monoclinic Na4Fe2O5 (P21/c) by r2SCAN+U → C44 29.8 GPa, C55 34.8 GPa, C66 38.1 GPa, C15 6.2 GPa, C25 -8.4 GPa, C35 13.4 GPa
orthorhombic SnO (Pca21) by r2SCAN+rVV10 and r2SCAN → C44 15.0 GPa, C55 31.9 GPa, C66 9.6 GPa
triclinic C3H9AsN6O4 (P-1) by r2SCAN+rVV10 → C11 32.2 GPa, C12 21.3 GPa, C13 19.9 GPa, C22 47.5 GPa, C23 24.0 GPa, C33 44.9 GPa
triclinic AgCo2F6 (P-1) by r2SCAN+U → C24 -7.0 GPa, C25 3.3 GPa, C26 5.1 GPa, C34 -2.7 GPa, C35 6.4 GPa, C36 0.2 GPa
triclinic Sr2FeTeO6 (P-1) by r2SCAN+U → C44 58.7 GPa, C55 30.2 GPa, C66 21.6 GPa, C14 5.1 GPa, C15 1.6 GPa, C16 -3.0 GPa
monoclinic Ca2ScMoO6 (C2/m) by r2SCAN+U → C11 274 GPa, C12 89.5 GPa, C13 137 GPa, C22 278 GPa, C23 111 GPa, C33 272 GPa
rhombohedral Ta4MoSe9S (R3m) by r2SCAN+rVV10 → C11 173 GPa, C12 52.8 GPa, C13 9.3 GPa, C33 48.0 GPa, C44 11.7 GPa, C14 -3.0 GPa
triclinic Ca2Fe3O8 (P-1) by r2SCAN+U → C45 -3.6 GPa, C46 12.5 GPa, C56 -4.9 GPa
AgCuRuO4 (Imma) by r2SCAN → C11 154 GPa, C12 74.9 GPa, C13 114 GPa, C22 272 GPa, C23 103 GPa, C33 182 GPa
tetragonal ZnSeO4 (I-4) by r2SCAN → C11 30.7 GPa, C12 4.3 GPa, C13 16.4 GPa, C33 23.3 GPa, C44 9.8 GPa, C66 8.8 GPa
Ag3ZnIn2 (C2/c) by r2SCAN → C46 0.3 GPa
trigonal Hf3NbC2As2 (P3m1) by r2SCAN → C11 303 GPa, C12 108 GPa, C13 136 GPa, C33 350 GPa, C44 165 GPa, C14 -1.6 GPa
orthorhombic Au2PdAl (Fmmm) by r2SCAN → C11 190 GPa, C12 135 GPa, C13 127 GPa, C22 193 GPa, C23 116 GPa, C33 219 GPa
orthorhombic CaNi2Si (Pmmn) by r2SCAN → C11 215 GPa, C12 57.0 GPa, C13 37.2 GPa, C22 124 GPa, C23 51.6 GPa, C33 122 GPa
rhombohedral Sr3ZnPtO6 (R-3c) by r2SCAN → C11 203 GPa, C12 81.8 GPa, C13 69.4 GPa, C33 246 GPa, C44 50.6 GPa, C14 1.9 GPa
orthorhombic CdSnAsP (I212121) by r2SCAN+rVV10 and r2SCAN → C11 84.2 GPa, C12 50.3 GPa, C13 50.7 GPa, C22 89.0 GPa, C23 51.3 GPa, C33 85.1 GPa